Computed values

Crystal & Space group & System & Functional & Remark & Result \\
\hline
AlH$_{6}$Lu & R$\bar{3}$m & - & DFT-r2SCAN & doubtful & harmonic average of the effective mass of holes over crystal directions 0.464 m_0 \\
Ba6Sb3O & Cmc21 & - & r2SCAN+rVV10 & - & total m$_{s}$ (with SOC) 0.92 μB per formula unit \\
SrSnSe2 & Cm & - & GW (G₀W₀@r2SCAN) & - & calculated smallest direct gap 0.92 eV; QP weight at the VBM 0.76; Z$_{CBM}$ 0.76; calculated band gap including spin-orbit coupling 0.86 eV; calculated smallest same-k valence-to-conduction gap with SOC 0.86 eV \\
O$_{3}$PdTe & P2$_{1}$/m & - & r2SCAN+rVV10 & - & lattice parameter a 3.885 Å; lattice constant b 6.245 Å; unit-cell edge length c 6.397 Å; mass density 6.190 g/cm³; mean NN distance 1.929 Å; angle β between the conventional lattice vectors a and c 102.9 ° \\
PrErH2Cl4 & P-6m2 & Pr on Er's site, in equilibrium with the phases into which the crystal would decompose & r2SCAN+rVV10 with HSE06 band edges & Its formation energy is below zero at every Fermi level, so either the crystal takes up this defect in bulk, or a competing phase that would limit it isn't listed & E$_{form}$ (E$_{F}$ at midgap) -0.19 eV \\
CuLiO$_{2}$ & I4$_{1}$/amd & - & r2SCAN+U+rVV10 & - & net magnetization 0.00 μB/atom \\
Ge$_{2}$NbTi$_{2}$Zr & P4mm & - & DFT-r2SCAN & - & bulk resistivity at room temperature 35.7 μΩ·cm \\
AlAs$_{2}$In$_{3}$P$_{2}$ & Amm2 & under uniaxial strain of +1.5% in the [001] direction & DFT-PBEsol & - & lowest zone-centre optic mode frequency (negative when imaginary) 43.14 cm^-1 \\
amorphous SiO$_{2}$/HfO$_{2}$ stack with an oxide layer whose cations are 75% gadolinium and 25% indium & - & - & DFT-r2SCAN & a learned potential made the glass & change in threshold voltage -0.324 V; added thickness 2.60 Å; energy per cation relative to the crystalline oxide -0.034 eV \\
Ti(AsO4)F & C2/c & - & DFT-r2SCAN & - & B$_{0}$ 65 GPa \\
Si2GeN4 & P21/m & (010) surface, 4.4 Å film & DFT-HSE06 & - & calculated E$_{gap}$ 1.79 eV \\
Nb$_{2}$O$_{8}$Pd$_{3}$ & P$\bar{1}$ & in the unit cell of Cu$_{3}$Nb$_{2}$O$_{8}$ & BEEF-vdW & - & density of states within about 0.4 eV of the Fermi energy 0.281 states/eV per atom \\
Cu$_{3}$O$_{4}$Si(101) surface & I$\bar{4}$2m & - & r2SCAN+U+rVV10 & - & VBM depth below vacuum 5.72 eV \\
HgCdRe2O8 & C2/m & - & r2SCAN+rVV10 & - & electron effective mass in a direction tilted 5 degrees from the c axis 2.3 m_0; electron effective mass along the b axis 3.5 m_0; electron mass in a direction 5° away from the perpendicular to the b–c plane 4.8 m_0 \\
BaFe$_{4}$O$_{8}$Sr & P$\bar{3}$1m & start: r²SCAN & G₀W₀@r2SCAN & - & r2SCAN+G0W0 band gap 4.22 eV; minimum spin-conserving direct band gap (r2SCAN+G0W0) 4.23 eV; exchange splitting of the conduction band minimum from G0W0 on top of r2SCAN 0.00 eV; VBM spin splitting from G0W0 with an r2SCAN starting point 0.00 eV \\
Ge4Se9 & Pca21 & Ge vacancy, site 4a at 0.17 0.81 0.92 & r2SCAN+rVV10 with HSE06 band edges & further charges may be stable & transition level ε(-/0) measured from the VBM 1.53 eV; transition level ε(-/0) measured down from the CBM 0.75 eV; transition level ε(2-/-) measured from the VBM 1.55 eV; transition level ε(2-/-) measured down from the CBM 0.73 eV \\